First-principles data

ZnCoO(PO4) [P-1]
functional: r2SCAN+U
elastic constant (C45): 5.0 GPa
elastic constant (C46): 6.8 GPa
elastic constant (C56): 10.5 GPa

CrSbS [P2_13]
functional: r²SCAN
nearest neighbours (Cr–S): 2.49 Å
nearest neighbours (Sb–S): 2.51 Å